crystal; symmetry; functional; result; experimental value
AgZnF3; R-3c, No. 167; HSE06; calculated smallest valence-to-conduction band separation at the same k-point 3.97 eV; -
AgZn2InS4; Pmn21, No. 31; HSE06; "calculated smallest valence-to-conduction band separation at the same k-point 2.27 eV; density 4.49 g/cm^3; energy above the convex hull of competing phases 14 meV atom⁻¹"; -
Sc2O2(SO4); P-4, No. 81; PBE0; "calculated smallest valence-to-conduction band separation at the same k-point 6.76 eV; density 3.49 g/cm^3; energy above the convex hull of competing phases 84 meV atom⁻¹"; -
ordered CsCaBr0.5Cl2.5; I422, No. 97; HSE06; calculated smallest valence-to-conduction band separation at the same k-point 6.47 eV; -
N3Cl; Cmc21; HSE06; calculated smallest valence-to-conduction band separation at the same k-point 3.93 eV; -
BaPbP2S6; P21, No. 4; HSE06; calculated smallest valence-to-conduction band separation at the same k-point 3.61 eV; -
defect chalcopyrite mercury gallium selenide; -; HSE06; calculated smallest valence-to-conduction band separation at the same k-point 1.86 eV; smallest direct gap 1.95 eV (thiogallate, 300 K, optical)
demicheleite-(Cl) (bismuth sulfochloride); Pnma, No. 62; HSEsol; "calculated smallest valence-to-conduction band separation at the same k-point 2.68 eV; density 5.92 g/cm^3; energy above the convex hull of competing phases -33 meV atom⁻¹"; band gap 1.89 eV (SbSI type), density 6.04 g/cm³ (298 K, X-ray)
RbSrI3; R-3c, No. 167; r2SCAN+rVV10; calculated smallest valence-to-conduction band separation at the same k-point 4.21 eV; -
SrAgTeF; P4/nmm, No. 129; HSE06; "calculated smallest valence-to-conduction band separation at the same k-point 2.19 eV; density 6.20 g/cm^3; energy above the convex hull of competing phases -5 meV atom⁻¹"; -
hexagonal lithium potassium sulfate; -; r2SCAN; calculated smallest valence-to-conduction band separation at the same k-point 6.19 eV; -
Ca2RuO3Br; Cmcm, No. 63; r2SCAN+rVV10; calculated smallest valence-to-conduction band separation at the same k-point 0.83 eV; -